{"formula": "GaN (gallium nitride)", "case": "zinc–hydrogen complex (Zn_Ga–H_i)", "xc": "hybrid DFT (HSE06)", "remark": "shallow levels aren't counted", "energetically favoured charge state throughout the gap [e]": 0}
{"formula": "tetragonal SrTiO3", "case": "scandium dopant on a titanium site (Sc_Ti)", "xc": "hybrid DFT (HSE06)", "remark": "sensitive to the host's soft mode; the perfect host can distort, which the reference lacks; shallow levels aren't counted", "energetically favoured charge state throughout the gap [e]": -1}
{"formula": "GaAs (gallium arsenide)", "case": "magnesium–silicon complex (Mg_Ga–Si_Ga)", "xc": "hybrid DFT (HSE06)", "remark": "shallow levels aren't counted", "energetically favoured charge state throughout the gap [e]": 0}
{"formula": "cubic BN", "case": "beryllium–sulfur complex (Be_B–S_N)", "xc": "hybrid DFT (HSE06)", "remark": "shallow levels aren't counted", "energetically favoured charge state throughout the gap [e]": 0}
{"formula": "ZnO (zinc oxide)", "case": "gallium–lithium complex (Ga_Zn–Li_Zn)", "xc": "hybrid DFT (HSE06)", "remark": "shallow levels aren't counted", "energetically favoured charge state throughout the gap [e]": 0}
{"formula": "ZnTe (zinc telluride)", "case": "phosphorus dopant on a tellurium site (P_Te)", "xc": "hybrid DFT (HSE06)", "remark": "shallow levels aren't counted", "energetically favoured charge state throughout the gap [e]": -1}
{"formula": "InP (indium phosphide)", "case": "carbon–sulfur complex (C_P–S_P)", "xc": "hybrid DFT (HSE06)", "remark": "shallow levels aren't counted", "energetically favoured charge state throughout the gap [e]": 0}